[DFT-r2SCAN] trigonal Na2ThF6 (P321): volume of the conventional unit cell (Z = 1) = 117.5 Å³
[MACE-MPA-0 (machine-learned potential)] tetragonal Zr2ReRh (P4/mmm): unit cell volume = 71.38 Å³, number of atoms in the cell = 4
[r2SCAN+rVV10] trigonal Tl6PbI10 (P-31c): volume of the unit cell = 1282 Å³, number of formula units Z = 2
[DFT-HSE06] monoclinic MgZnSnIrSbO8 (P2_1): unit cell volume (Z = 2) = 305.8 Å³
[DFT-r2SCAN] cubic Cs2HgGeF6 (Fm-3m): cell volume (40 atoms) = 856.8 Å³, volume per atom = 21.42 Å³
[DFT-r2SCAN] tetragonal CoMoCu (P4/nmm): unit cell volume (Z = 2) = 75.37 Å³
[DFT-r2SCAN] orthorhombic TaNbP2 (Pmm2): unit cell volume (8 atoms) = 127.2 Å³, volume per atom = 15.89 Å³
[RPBE] monoclinic LaAu3GaAl (P2/m): unit cell volume (Z = 1) = 126.1 Å³
[DFT-r2SCAN] rhombohedral Ti4Nb2Mn6In (R-3m): volume of the conventional unit cell (hexagonal axes, Z = 3) = 615.4 Å³
[DFT-PBEsol] rhombohedral Li3AsS3Te (R3m): volume of the conventional unit cell (hexagonal axes) = 686.3 Å³, number of formula units Z = 3
[DFT-PBEsol] orthorhombic Rb3Li2I5 (Immm): unit cell volume = 737.0 Å³, number of atoms in the cell = 20
[PET-OMAD-S (machine-learned potential)] trigonal ScGa2AlN4 (P3m1): unit cell volume = 94.64 Å³, number of formula units Z = 1, volume per atom = 11.83 Å³